Ag5SnSe6 [C2/m] | r²SCAN | volume of the conventional unit cell (Z = 2): 521.7 Å³
TlCoCl3 [R-3c] | r2SCAN+U | volume of the conventional unit cell (hexagonal axes): 705.0 Å³ | number of atoms in the cell: 30 | volume per atom: 23.50 Å³